Computed values

We ran r2SCAN+U on monoclinic Cu₃Fe₂(SeO₃)₆ [P2₁/c] and found that its hole mass (at 5° from [10−1]) is 7.4 m_e, its hole mass (along b) is 40 m_e and its hole mass (at 25° from the normal to the bc plane) is 40 m_e. When orthorhombic LiSnBr₃ [Cmc2₁] is calculated with r2SCAN+rVV10, the hole mass (along a) is 1.9 m_e, the hole mass (along c) is 3.2 m_e and the hole mass (along b) is 3.3 m_e. When C18H32MnN2O8P2 [P-1] is calculated with r2SCAN+rVV10, the hole mass (at 23° from [1−1−1]) is 21 m_e and the hole mass (at 16° from [01−1]) is 49 m_e. We ran r2SCAN+U+rVV10 on trigonal CsYMnI₆ [P312] and found that its hole mass (in the ab plane) is 2.8 m_e and its hole mass (along c) is 19 m_e. We ran r2SCAN+rVV10 on monoclinic Y₂Ag₃ScTe₆ [C2/m] and found that its hole mass (along b) is 0.18 m_e, its hole mass (at 20° from the normal to the ab plane) is 0.29 m_e and its hole mass (at 2° from [10−1]) is 1.1 m_e. When monoclinic KAs₂ [C2/m] is calculated with r2SCAN+rVV10, the hole mass (at 10° from c) is 0.36 m_e, the hole mass (at 10° from the normal to the bc plane) is 0.76 m_e and the hole mass (along b) is 0.87 m_e. We ran r2SCAN+rVV10 on monoclinic Pb₂HgS₂I₂ [C2/m] and found that its hole mass (along b) is 1.4 m_e, its hole mass (at 8° from the normal to the ab plane) is 2.3 m_e and its hole mass (at 8° from a) is 6.2 m_e. We ran r2SCAN+rVV10 on triclinic C₂₆H₃₄N₂O₄ [P1̄] and found that its hole mass (at 18° from b) is 3.6 m_e, its hole mass (at 16° from the normal to the bc plane) is 7.7 m_e and its hole mass (at 17° from the normal to the ab plane) is 31 m_e. We ran r2SCAN+rVV10 on triclinic GaPTeS₃ [P1] and found that its hole mass (at 14° from [1−11]) is 0.47 m_e, its hole mass (at 8° from [1−1−1]) is 1.1 m_e and its hole mass (at 8° from [111]) is 1.8 m_e. We ran r2SCAN+rVV10 on triclinic C₁₁H₁₁N₃O₂ [P1̄] and found that its hole mass (at 7° from [110]) is 1.6 m_e, its hole mass (at 12° from [101]) is 5.7 m_e and its hole mass (at 20° from [1−1−1]) is 9.2 m_e. When monoclinic Ba₆BiSb₂P [P2₁/c] is calculated with r2SCAN+rVV10, the hole mass (along b) is 2.6 m_e, the hole mass (at 5° from a) is 3.0 m_e and the hole mass (at 5° from the normal to the ab plane) is 4.3 m_e. We ran r2SCAN+U on tetragonal MnCrGeO₆ [P4₂nm] and found that its hole mass (in the ab plane) is 7.4 m_e and its hole mass (along c) is 8.7 m_e. We ran DFT (r2SCAN) on trigonal CaHf(PO₄)₂ [P3̄m1] and found that its hole mass (in the ab plane) is 10 m_e and its hole mass (along c) is 6.3 m_e. We ran DFT (r2SCAN) on monoclinic SiO₂ [Cm] and found that its hole mass (along b) is 28 m_e. When monoclinic TlZrS₂Cl [P2₁/m] is calculated with r2SCAN+rVV10, the hole mass (along a) is 0.45 m_e, the hole mass (along b) is 0.96 m_e and the hole mass (normal to the ab plane) is 12 m_e. When trigonal RbNaTiF₆ [P312] is calculated with DFT (r2SCAN), the hole mass (along c) is 30 m_e. When VBO4 [P-1] is calculated with DFT (r2SCAN), the hole mass (at 7° from a) is 2.9 m_e, the hole mass (at 13° from [01−1]) is 11 m_e and the hole mass (at 19° from [011]) is 16 m_e. When Sr2YCu2GaO7 [Ima2] is calculated with DFT (r2SCAN), the hole mass (along b) is 0.32 m_e and the hole mass (along c) is 0.49 m_e. When triclinic K₂AuInCl₆ [P1] is calculated with r2SCAN+rVV10, the hole mass (at 21° from [01−1]) is 4.2 m_e, the hole mass (at 10° from the normal to the bc plane) is 5.1 m_e and the hole mass (at 21° from [011]) is 9.7 m_e. When tetragonal RbFeF₄ [P4/mmm] is calculated with r2SCAN+U, the hole mass (in the ab plane) is 3.7 m_e and the hole mass (along c) is 5.3 m_e. When tetragonal CrVAsO₆ [P4₂nm] is calculated with r2SCAN+U, the hole mass (in the ab plane) is 2.0 m_e. When trigonal Ba₂SrS₃ [P3̄m1] is calculated with r2SCAN+rVV10, the hole mass (in the ab plane) is 0.93 m_e and the hole mass (along c) is 1.0 m_e. We ran r2SCAN+rVV10 on triclinic Y₆RhBr₁₀ [P1̄] and found that its hole mass (at 4° from c) is 0.60 m_e, its hole mass (at 16° from [1−10]) is 2.8 m_e and its hole mass (at 22° from the normal to the bc plane) is 5.5 m_e. We ran r2SCAN+rVV10 on C12H10O4 [P-1] and found that its hole mass (at 7° from c) is 1.9 m_e and its hole mass (at 9° from a) is 7.5 m_e.